| Compound | Symmetry | Functional | Result |
|---|---|---|---|
| La3Rh2InGa2 | Amm2 | BEEF-vdW | unit cell volume (Z = 2) 399.1 Å³ |
| Hg2GeSiAs4 | I-4 | B1WC | volume of the conventional unit cell 385.5 Å³; number of atoms in the cell 16 |
| TiVS2 | P-3m1 | r2SCAN | cell volume V 56.30 Å³; number of formula units Z 1; volume per atom 14.07 Å³ |
| ScTe2 | C2/m | PBEsol | conventional cell volume 311.2 Å³; number of atoms in the cell 12; volume per atom 25.93 Å³ |
| SrIr4In2Ge4 | I-42m | r2SCAN | unit cell volume (Z = 2) 423.1 Å³ |
| CsCdUBr6 | P312 | r2SCAN+U | unit cell volume 384.9 Å³; number of formula units Z 1 |
| rock salt BaTe | Fm-3m | PET-OMat-S (machine-learned potential) | conventional cell volume (Z = 4) 356.5 Å³; volume per atom 44.57 Å³ |
| NiPd12Bi3 | P4/mmm | r2SCAN | unit cell volume 263.5 Å³; number of formula units Z 1 |
| NiAu2Zn3 | P4/mmm | r2SCAN | cell volume (6 atoms) 85.65 Å³ |
| W3CrO12 | Pmmm | PBE | unit-cell volume 215.3 Å³; number of formula units Z 1 |
| Zn5HgSe4Te2 | P31m | Stillinger-Weber (force field) | unit cell volume (12 atoms) 306.9 Å³ |
| Ta3In | P4/mmm | HSE06 | unit cell volume (Z = 1) 74.77 Å³ |
| Sc2PbP | R-3m | r2SCAN+rVV10 | cell volume (hexagonal axes, Z = 3) 264.0 Å³ |
| layered perovskite La2Ti2O7 | P21 | r2SCAN | unit cell volume 560.1 Å³; number of formula units Z 4 |
| ScGaN2 | P4/mmm | PW91 | volume of the unit cell 43.02 Å³; number of formula units Z 1; volume per atom 10.75 Å³ |
| HfZr2 | Cmcm | r2SCAN | cell volume 276.7 Å³; number of atoms in the cell 12 |